DFT-r2SCAN predicts that Sc6NiAg2 (Amm2) has a (ρλ)_max (worst transport axis) of 29.5 ×10⁻¹⁶ Ω m² and a spin polarisation of the current of 1 %.
DFT-r2SCAN gives Zr2Pt4Al3 (Cmce) a (ρλ)_max (worst transport axis) of 26.5 ×10⁻¹⁶ Ω m².
DFT-r2SCAN predicts that DyNiZn (P-62m) has a (ρλ)_max (worst transport axis) of 18.7 ×10⁻¹⁶ Ω m².
DFT-r2SCAN predicts that Mg3TiTa3N8 (R-3m) has a (ρλ)_max (worst transport axis) of 31.8 ×10⁻¹⁶ Ω m².